Formula & Symmetry & Functional & Result \\
\hline
orthorhombic CaPt$_{5}$As$_{2}$ & Immm, orthorhombic & DFT-r2SCAN & E_above_hull 116 meV atom⁻¹; cohesive energy E$_{c}$ 5.06 eV atom⁻¹; D(E$_{F}$) 0.54 per eV per atom; band value of the electronic specific heat coefficient 10.24 mJ/(mol K²); ρ 13.73 g cm⁻³; SOC-corrected formation energy -0.500 eV atom⁻¹ \\
La2Mg12Ag7 & P-6 & DFT-r2SCAN & E_above_hull 20 meV atom⁻¹; cohesive energy E$_{c}$ 2.49 eV atom⁻¹; D(E$_{F}$) 0.50 per eV per atom; band value of the electronic specific heat coefficient 25.0 mJ/(mol K²); ρ 4.73 g cm⁻³ \\
orthorhombic Cu$_{6}$AgGa$_{6}$ & Immm, orthorhombic & DFT-r2SCAN & E_above_hull 45 meV atom⁻¹; cohesive energy E$_{c}$ 3.39 eV atom⁻¹; D(E$_{F}$) 0.28 per eV per atom; band value of the electronic specific heat coefficient 8.6 mJ/(mol K²); ρ 8.25 g cm⁻³ \\
orthorhombic La$_{5}$Ni$_{2}$Ga$_{3}$ & Cmcm, orthorhombic & DFT-r2SCAN & E_above_hull 0.0 meV atom⁻¹; cohesive energy E$_{c}$ 4.28 eV atom⁻¹; D(E$_{F}$) 0.85 per eV per atom; band value of the electronic specific heat coefficient 20.1 mJ/(mol K²); ρ 6.81 g cm⁻³ \\